First-principles data

| compound | space group | case | method | result | expt. |
|---|---|---|---|---|---|
| Ni2TeO6 | P4_2/mnm, no. 136 | - | r2SCAN+U | mass per unit volume 6.22 g/cm3; decomposition energy (negative if stable) 69 meV per atom; DOS at the Fermi level 0.17 per eV per atom | - |
| Ag3Co2F7 | C2/m, no. 12 | - | r2SCAN+U | formation energy -1.74 eV/atom | - |
| LiBaYAs2 | I-4m2, no. 119 | - | HSEsol | calculated minimum direct band gap 1.07 eV; mass per unit volume 4.75 g/cm3; decomposition energy (negative if stable) 160 meV per atom | - |
| zinc-blende InP | F-43m | -2% uniaxial strain along [111] | hybrid DFT (HSE06) | calculated bandgap energy 1.27 eV | unstrained InP (F-43m): band gap = 1.34 eV (298 K) |
| Ni3ZnGaGe | P-6m2, no. 187 | - | DFT (r2SCAN) | net magnetic moment μ 0.00 μ_B/atom | - |
| LaYAlGaO6 | R3, no. 146 | Cd atom occupying an Al lattice site (CdAl), 1 out of 4 | SevenNet-l3i5 (machine-learned potential) | substitution energy 7.04 eV | - |
| ordered Rb0.5Na0.5HS | I4/m, no. 87 | - | hybrid DFT (HSE06) | net magnetic moment μ 0.00 μ_B/atom | - |
| MnO(OH) (manganese oxyhydroxide) | P2_1, no. 4 | - | r2SCAN+U+rVV10 | formation energy -1.68 eV/atom | MnO(OH) (monoclinic, P21/c): formation enthalpy = -577 kJ/mol (298 K) |